YMg₁₁Au [#12] was studied in r2SCAN, where its absorptive part of the interband relative permittivity at 0.5 eV equals 111, its absorptive part of the interband relative permittivity at 0.75 eV equals 71, its absorptive part of the interband relative permittivity at 1 eV equals 51, its absorptive part of the interband relative permittivity at 1.25 eV equals 37, its absorptive part of the interband relative permittivity at 1.5 eV equals 33 and its absorptive part of the interband relative permittivity at 2 eV equals 21.